Computed values

Au2TaTi2N2 (R-3m); r²SCAN; conventional cell volume (hexagonal axes, 21 atoms): 279.3 Å³
Fe3H (I-4m2); r²SCAN; conventional cell volume (8 atoms): 75.52 Å³
strontium yttrium tantalate (Sr2YTaO6) (I4/m); r²SCAN; conventional cell volume: 282.4 Å³; number of formula units Z: 2; volume per atom: 14.12 Å³
VInPb2O6 (P4/mmm); PET-OMAD-S (machine-learned potential); conventional cell volume: 129.1 Å³; number of formula units Z: 1
trigonal BaSi2 (P-3m1); r²SCAN; conventional cell volume (3 atoms): 76.46 Å³; volume per atom: 25.49 Å³
NaCl-type lithium iodide; GGA-PBE; conventional cell volume (Z = 4): 218.3 Å³
NaK2H3Cl6 (C2/m); PET-OMAD-S (machine-learned potential); conventional cell volume (Z = 2): 663.2 Å³; volume per atom: 27.63 Å³
ScTlRb2F6 (F-43m); HSE; conventional cell volume (40 atoms): 811.2 Å³; volume per atom: 20.28 Å³
WOF4 (P-1); r2SCANh; conventional cell volume: 353.5 Å³; number of formula units Z: 4; volume per atom: 14.73 Å³
Y6Sb2AsSe3 (C2/m); r2SCAN+rVV10; conventional cell volume (24 atoms): 618.7 Å³
Mn2VSbO6 (R-3); r2SCAN+U; conventional cell volume (hexagonal axes, Z = 6): 708.6 Å³; volume per atom: 11.81 Å³
TiTa3C4 (P4/mmm); PET-OMAD-S (machine-learned potential); conventional cell volume: 85.64 Å³; number of formula units Z: 1